PET-OMat-S (machine-learned potential) run on In3Ga3As4PSb [Pm] finished: unit cell volume = 326.0 Å³, number of formula units Z = 1, volume per atom = 27.17 Å³
r2SCAN run on Cd3SnSi2O8 [C2/m] finished: cell volume = 387.9 Å³, number of formula units Z = 2
PBEsol run on RbNaGe2H6 [Pm] finished: cell volume V = 159.7 Å³, number of atoms in the cell = 10
SCAN+rVV10 run on VNb2W3 [P4/mmm] finished: unit cell volume = 94.62 Å³, number of atoms in the cell = 6
PBEsol run on ideal beta-cristobalite GeO2 finished: cell volume V = 500.1 Å³, number of formula units Z = 8
revPBE run on GaBAsSb [R3m] finished: conventional cell volume (hexagonal axes) = 255.2 Å³, number of formula units Z = 3
LDA run on zinc-blende CdTe finished: volume of the conventional unit cell (8 atoms) = 264.9 Å³
PBEsol run on CsNiAs [P-1] finished: unit cell volume (Z = 2) = 173.7 Å³, volume per atom = 28.95 Å³
PET-MAD-S 1.6 (machine-learned potential) run on BaSi2 [C2/m] finished: unit cell volume = 310.4 Å³, number of atoms in the cell = 12, volume per atom = 25.86 Å³
r2SCANh run on Sr16SnGe15O48 [Fm-3m] finished: volume of the unit cell = 3530 Å³, number of atoms in the cell = 320
PET-OMat-S (machine-learned potential) run on Ag2CoO2 [R-3m] finished: cell volume (hexagonal axes) = 179.6 Å³, number of formula units Z = 3
MACE-MPA-0 (machine-learned potential) run on Cu2InGaS4 [I-4] finished: volume of the unit cell = 328.5 Å³, number of atoms in the cell = 16, volume per atom = 20.53 Å³
r2SCAN run on Sr3Ta2O8 [C2/c] finished: unit cell volume (Z = 4) = 795.6 Å³
SCAN run on ScC2 [P6/mmm] finished: unit cell volume = 25.27 Å³, number of formula units Z = 1
r2SCAN run on antifluorite Li2Te [Fm-3m] finished: cell volume = 276.2 Å³, number of atoms in the cell = 12
r2SCAN+D3 run on Bi7O5F11 [C2] finished: unit cell volume (Z = 2) = 674.4 Å³
r2SCAN run on YBiO4 [P21/c] finished: cell volume = 158.4 Å³, number of atoms in the cell = 12
PBEsol run on Ag2Sb [R-3m] finished: unit cell volume (hexagonal axes, 9 atoms) = 179.3 Å³
rev-vdW-DF2 run on orthorhombic SnSe [Pnma] finished: unit cell volume (8 atoms) = 219.0 Å³
PBEsol run on WRuCu [I4mm] finished: unit-cell volume (Z = 2) = 81.45 Å³
LDA run on Ba2CoN2 [I4/mmm] finished: unit cell volume (Z = 2) = 198.1 Å³, volume per atom = 19.81 Å³
PBEsol run on KAlSe2 [C2/c] finished: unit cell volume = 468.5 Å³, number of formula units Z = 4, volume per atom = 29.28 Å³
r2SCAN+D3(BJ) run on GaGeSe [R-3m] finished: conventional cell volume (hexagonal axes) = 433.1 Å³, number of atoms in the cell = 18
r2SCAN+rVV10 run on Zn4In3Ga3As6Te4 [P1] finished: unit cell volume = 525.8 Å³, number of formula units Z = 1, volume per atom = 26.29 Å³